MoFe3 (space group I4/mmm) | GGA-PBEsol (remark: doubtful) | unit cell volume (8 atoms) 90.76 Å³
TaMo3W4B4 (space group Amm2, No. 38) | r²SCAN | unit cell volume (Z = 2) 297.2 Å³
Ti3Mo2Al (space group P4/mmm, No. 123) | HSE | volume of the conventional unit cell (6 atoms) 95.68 Å³
LaSc2Pd4Zn (space group R-3m, No. 166) | r²SCAN | unit cell volume (hexagonal axes, 24 atoms) 468.2 Å³
rhombohedral Cr2Se3 (space group R-3, No. 148) | PET-OMat-S (machine-learned potential) | conventional cell volume (hexagonal axes, 30 atoms) 619.1 Å³ | volume per atom 20.64 Å³
Cr3Pd5Pb2 (space group R-3m, No. 166) | GGA-PBE | conventional cell volume (hexagonal axes, Z = 6) 1028 Å³
Au3CuIn4 (space group P2/m, No. 10) | PET-MAD-S 1.6 (machine-learned potential) (remark: doubtful: it relaxed to a cell whose proportions differ from the given one's by over 8%) | volume of the unit cell (Z = 1) 169.7 Å³
Hf2O (space group P4_2/mnm, No. 136) | r²SCAN (remark: doubtful) | volume of the unit cell 92.50 Å³ | number of atoms in the cell 6
YSi2 (space group P6/mmm) | r²SCAN | conventional cell volume 57.32 Å³ | number of atoms in the cell 3
Mg3Y4Fe2 (space group P2/m) | r²SCAN | volume of the conventional unit cell (9 atoms) 222.8 Å³ | volume per atom 24.76 Å³
K2AgSbO4 (space group I-4, No. 82) | LDA | volume of the conventional unit cell 273.0 Å³ | number of atoms in the cell 16
SrAlTaO5 (space group C2/c, No. 15) | r²SCAN+rVV10 | cell volume 420.5 Å³ | number of atoms in the cell 32
HgBe3STe3 (space group Amm2, No. 38) | r²SCAN+rVV10 | volume of the conventional unit cell (16 atoms) 368.8 Å³
Ir2ZnAl (space group P4/mmm, No. 123) | GGA-PBEsol | unit cell volume (Z = 1) 53.38 Å³
CuGeF6 (space group P-1, No. 2) | HSE | unit-cell volume (Z = 1) 100.0 Å³
In2GaAl3N6 (space group P31m, No. 157) | SevenNet-0 (machine-learned potential) | cell volume V (Z = 1) 150.5 Å³
Sc2PSbO8 (space group Cmmm, No. 65) | r²SCAN+rVV10 | unit-cell volume 254.4 Å³ | number of atoms in the cell 24 | volume per atom 10.60 Å³
Nb2F (space group Fmmm, No. 69) | GGA-PBEsol | volume of the unit cell (Z = 4) 186.4 Å³ | volume per atom 15.53 Å³
Mg3SSe2 (space group Imm2) | SevenNet-l3i5 (machine-learned potential) | unit cell volume (12 atoms) 307.4 Å³
MgO (space group Fm-3m) | HSE | conventional cell volume (8 atoms) 74.24 Å³
Rb2CoSe2 (space group Ibam, No. 72) | r²SCAN+rVV10 | unit cell volume 618.6 Å³ | number of formula units Z 4 | volume per atom 30.93 Å³
Co (space group P6/mmm, No. 191) | r²SCAN | cell volume (3 atoms) 32.44 Å³
La2PdCu4Ga3 (space group P-4m2, No. 115) | r²SCAN | volume of the conventional unit cell (Z = 1) 183.2 Å³
LaSI (space group R-3m, No. 166) | r²SCAN+rVV10 | cell volume V (hexagonal axes) 632.9 Å³ | number of formula units Z 6
As4TeS5 (space group Cm, No. 8) | PET-OMat-S+D3(BJ) (machine-learned potential) | unit cell volume 438.4 Å³ | number of atoms in the cell 20
LaScPd (space group P4/nmm, No. 129) | r²SCAN | cell volume 151.9 Å³ | number of formula units Z 2
Sc8N7 (space group Fm-3m, No. 225) | r²SCAN | cell volume (Z = 4) 731.4 Å³ | volume per atom 12.19 Å³
KScO2 (space group R3m) | PET-OMat-S (machine-learned potential) | volume of the conventional unit cell (hexagonal axes, Z = 3) 169.7 Å³
M'-LuTaO4 (space group P2/c, No. 13) | r²SCAN | conventional cell volume 143.5 Å³ | number of atoms in the cell 12
InGa4S5 (space group Pnnm) | r²SCAN+rVV10 | volume of the unit cell 895.2 Å³ | number of formula units Z 4
Sr2NiIrO6 (space group I4/m) | r²SCAN | conventional cell volume 241.2 Å³ | number of formula units Z 2 | volume per atom 12.06 Å³
Ge5SeS5 (space group P1, No. 1) | PET-OMat-S (machine-learned potential) | volume of the unit cell (11 atoms) 234.2 Å³